## CsZnGaSb2 (I-4m2)
HSE06 results
volume per atom: 32.0 Å^3/atom

## Ga3Al2N2As3 (R3m)
HSE12s results
mean density of states in a window of roughly ±0.2 eV centred on E_F: 0.062 states/eV per atom

## GaRhSe3 (Pnma)
r2SCAN+rVV10 results
first moment of the normalized gallium partial phonon density of states: 180 cm⁻¹
first moment of the normalized rhodium partial phonon density of states: 192 cm⁻¹
first moment of the normalized selenium partial phonon density of states: 169 cm⁻¹

## Rh7Te10 (P-1)
r2SCAN results
volume per atom: 22.7 Å^3/atom